evGW0@r2SCAN run on AuCuRb2Se2 (C2/m) finished: calculated smallest direct gap = 2.491 eV
r²SCAN run on silver sulphide (Cmcm), (102) facet, terminated by Ag2S over Ag2S, from the bulk band edges finished: surface ionization energy = 5.72 eV
r2SCAN+rVV10 run on Bi2Ga2Sn (I4/mmm) finished: absorption of a small sphere in water (400 to 700 nm) = 6.6 μm²/μm³, absorption of a small sphere in water (700 to 1350 nm) = 1.6 μm²/μm³
r²SCAN run on AsHfTi (I4/mmm) finished: states at the Fermi level per eV per atom of its element (Hf 5d) = 0.37, states at the Fermi level per eV per atom of its element (Ti 3d) = 0.82, states at the Fermi level per eV per atom of its element (As 4s) = 0.004, states at the Fermi level per eV per atom of its element (As 4p) = 0.041